Simulation summary

Task: estimate the r²SCAN+rVV10 result for K3Tl3SrI8 (space group R-3m, rhombohedral).
Answer: energy above the hull (EAH) 23 meV per atom, atomization energy per atom 2.90 eV per atom, density 4.49 g cm⁻³ and formation energy E_f calculated with spin–orbit coupling (SOC) -1.292 eV per atom

Task: estimate the r²SCAN+rVV10 result for InCrSe3 (space group Cmc21).
Answer: energy above the hull (EAH) 33 meV per atom, atomization energy per atom 3.62 eV per atom and density 5.65 g cm⁻³

Q: What does r²SCAN+rVV10 give for Tl3BiNp2S6 (space group C2/m, monoclinic)?
A: The energy above the hull (EAH) is 24 meV per atom, the atomization energy per atom is 4.32 eV per atom, the density is 7.60 g cm⁻³ and the formation energy E_f calculated with spin–orbit coupling (SOC) is -1.035 eV per atom.

Task: estimate the r2SCAN meta-GGA result for Rb3Ca2BiO6 (space group C2/m).
Answer: energy above the hull (EAH) 0.0 meV per atom, atomization energy per atom 4.16 eV per atom, density 5.26 g cm⁻³ and formation energy E_f calculated with spin–orbit coupling (SOC) -1.975 eV per atom

Q: What does r²SCAN+rVV10 give for HgIn2ZrBr6 (space group R3, rhombohedral)?
A: The energy above the hull (EAH) is 93 meV per atom, the atomization energy per atom is 3.12 eV per atom, the density is 4.49 g cm⁻³ and the formation energy E_f calculated with spin–orbit coupling (SOC) is -1.012 eV per atom.

Task: estimate the r2SCAN meta-GGA result for K2O2 (space group Cmce, orthorhombic).
Answer: energy above the hull (EAH) 0.0 meV per atom, atomization energy per atom 3.03 eV per atom and density 2.44 g cm⁻³
Experiment gives K2O2 (Cmce) a density of 2.4 g/cm³.

Task: estimate the r²SCAN+rVV10 result for AsP3 (space group Pm).
Answer: energy above the hull (EAH) 38 meV per atom, atomization energy per atom 3.39 eV per atom and density 3.30 g cm⁻³

Q: What does r2SCAN meta-GGA give for PtSnSe (space group Pca21)?
A: The energy above the hull (EAH) is 0.0 meV per atom, the atomization energy per atom is 4.46 eV per atom, the density is 10.35 g cm⁻³ and the formation energy E_f calculated with spin–orbit coupling (SOC) is -0.621 eV per atom.

Task: estimate the r²SCAN+rVV10 result for tetragonal BiOBr (space group P4/nmm).
Answer: energy above the hull (EAH) 0.0 meV per atom, atomization energy per atom 3.59 eV per atom, density 8.08 g cm⁻³ and formation energy E_f calculated with spin–orbit coupling (SOC) -1.137 eV per atom
When it is measured, the density is 8.082 g/cm³ (tetragonal, 288 K) and the formation enthalpy is -297 kJ/mol.

Task: estimate the r²SCAN+rVV10 result for TlAg2InCl6 (space group R3, rhombohedral).
Answer: energy above the hull (EAH) 36 meV per atom, atomization energy per atom 3.00 eV per atom, density 4.80 g cm⁻³ and formation energy E_f calculated with spin–orbit coupling (SOC) -1.056 eV per atom

Task: estimate the r²SCAN+U result for Ba4Fe3O10 (space group Cmce, orthorhombic).
Answer: energy above the hull (EAH) 13 meV per atom and density 6.02 g cm⁻³

Task: estimate the r²SCAN+rVV10 result for K6PdAs2 (space group R-3m, rhombohedral).
Answer: energy above the hull (EAH) 6 meV per atom, atomization energy per atom 2.20 eV per atom and density 2.88 g cm⁻³